First-principles data

Task: estimate the r2SCAN+rVV10 with HSE06 band edges result for the hexagonal BaNiO3(11-20)/tetragonal Ba2HfS4(001) interface.
Answer: band offset VBM(BaNiO3) − VBM(Ba2HfS4) -2.16 eV and band offset CBM(BaNiO3) − CBM(Ba2HfS4) -0.585 eV

Q: What does GGA-PBEsol give for Y3GaO6 in Cmc21 (remark: doubtful)?
A: The direction-averaged hole mass m_h (harmonic mean) is 1.832 m_0.